Simulation summary

crystal & symmetry & functional & result \\
\hline
ZrRuPdSi$_{2}$ & I-4m2 & HSE06 hybrid DFT & conventional cell volume (10 atoms) 153.1 Å³ \\
Ca$_{2}$Y$_{3}$Te$_{4}$Cl$_{2}$ & P-3m1 & r2SCAN+rVV10 & conventional cell volume 314.2 Å³; number of formula units Z 1; volume per atom 28.56 Å³ \\
TiMoPt2 & P21/m & r2SCAN meta-GGA & conventional cell volume 1225 Å³; number of formula units Z 20 \\
C$_{5}$H$_{9}$NO & P2$_{1}$/c & r2SCAN+rVV10 & conventional cell volume 485.1 Å³; number of formula units Z 4 \\
TaNi & P4/nmm & vdW-DF & conventional cell volume 59.44 Å³; number of formula units Z 2 \\
MgRu2Ge2 & I4/mmm & HISS & conventional cell volume 166.0 Å³; number of formula units Z 2; volume per atom 16.60 Å³ \\
CaAgGaSe$_{2}$S & P1 & DFT (PBEsol) & conventional cell volume (12 atoms) 284.5 Å³; volume per atom 23.71 Å³ \\
AlVO4 & F-43m & DFT (PBEsol) & conventional cell volume (24 atoms) 506.9 Å³; volume per atom 21.12 Å³ \\
Ti$_{5}$Rh$_{4}$Bi$_{2}$ & I4/mmm & r2SCAN+rVV10 & conventional cell volume 393.6 Å³; number of formula units Z 2 \\
rock-salt lead selenide & Fm-3m & DFT (PBE) & conventional cell volume 239.3 Å³; number of formula units Z 4 \\
KRb₃Sr₄BiAs₃ & No. 107 & DFT (PBEsol) & conventional cell volume 963.4 Å³; number of atoms in the cell 24 \\
Cu2HfS2Se & C2/m & HSE06 hybrid DFT & conventional cell volume (Z = 4) 486.9 Å³ \\
LaHgBiO & P4/nmm & r2SCAN meta-GGA & conventional cell volume (Z = 2) 193.8 Å³ \\
Pr$_{2}$Co$_{2}$SnC & Immm & r2SCAN meta-GGA & conventional cell volume (Z = 2) 238.1 Å³ \\
Cs2OsCl4F2 & I4/mmm & r2SCAN+rVV10 & conventional cell volume 490.1 Å³; number of atoms in the cell 18 \\
Cd2STe & R-3m & PET-OMAD-S (machine-learned potential) & conventional cell volume (hexagonal axes) 555.9 Å³; number of atoms in the cell 24; volume per atom 23.16 Å³ \\
InGa$_{3}$AsP$_{3}$ & Amm2 & PET-OMat-S (machine-learned potential) & conventional cell volume 367.7 Å³; number of formula units Z 2 \\
Mo$_{6}$AlGe & Pm-3 & MACE-MPA-0 (machine-learned potential) & conventional cell volume (Z = 1) 123.0 Å³; volume per atom 15.37 Å³ \\
CrVTcO$_{6}$ & P4$_{2}$nm & r2SCAN+U & conventional cell volume (18 atoms) 183.2 Å³ \\
barium stannate & R-3 & r2SCAN meta-GGA & conventional cell volume (hexagonal axes) 485.3 Å³; number of formula units Z 6 \\
Cd$_{5}$(BO$_{3}$)$_{3}$Br & Cm & DFT-LDA & conventional cell volume (36 atoms) 441.0 Å³ \\
Au$_{3}$Cu & Pmmn & r2SCAN meta-GGA & conventional cell volume 129.4 Å³; number of atoms in the cell 8 \\
Mg$_{4}$ZnS$_{2}$Te$_{3}$ & R3m & r2SCAN meta-GGA & conventional cell volume (hexagonal axes) 841.4 Å³; number of formula units Z 3; volume per atom 28.05 Å³ \\
Bi3GaSe6 & R3m & r2SCAN+D3(BJ) & conventional cell volume (hexagonal axes) 811.7 Å³; number of formula units Z 3 \\